DFT results

WOs2Ir intermetallic in #63 by r²SCAN -> unit cell volume (16 atoms) 230.9 Å³
Li15Au in P-6m2 by r²SCAN -> volume of the conventional unit cell 304.2 Å³, number of formula units Z 1
ZrSiO4 in I41/amd by GGA-PBE -> unit-cell volume 269.3 Å³, number of formula units Z 4, volume per atom 11.22 Å³
W3Mo in Cm by r²SCAN -> cell volume V (32 atoms) 507.2 Å³
Y2ZrScSn4 in Cm by PET-MAD-S 1.6 (machine-learned potential) -> unit cell volume (16 atoms) 408.8 Å³, volume per atom 25.55 Å³
hexagonal lithium iodate by r²SCAN (remark: doubtful: the cell isn't fully relaxed) -> unit-cell volume (10 atoms) 131.7 Å³
NiPdAgIn intermetallic in #47 by rMS-RPBEl -> cell volume V 62.07 Å³, number of atoms in the cell 4
PtTeSe in #31 by PET-OMat-S (machine-learned potential) -> unit cell volume (6 atoms) 142.7 Å³
NaLi3O2 in P-4m2 by GGA-PBEsol -> unit cell volume 58.16 Å³, number of formula units Z 1
Rb2KCuF6 in Fm-3m by r²SCAN -> unit cell volume (40 atoms) 670.8 Å³
Be3AlPBi2 in P-6m2 by GGA-PBE -> unit cell volume 140.8 Å³, number of formula units Z 1
BaAg2SiTe4 in #23 by GGA-PBEsol -> conventional cell volume (Z = 2) 488.1 Å³, volume per atom 30.51 Å³
La3FeO (lanthanum iron oxide) in #221 by r²SCAN -> unit-cell volume (Z = 1) 126.4 Å³
SrEuPI in #12 by r²SCAN -> unit cell volume 535.7 Å³, number of atoms in the cell 16, volume per atom 33.48 Å³
V2IrBe3 intermetallic in #166 by r²SCAN -> unit cell volume (hexagonal axes) 197.1 Å³, number of atoms in the cell 18
ordered Hf0.5Ti0.5Te2 in #10 by r2SCAN+rVV10 -> conventional cell volume 174.6 Å³, number of atoms in the cell 6, volume per atom 29.09 Å³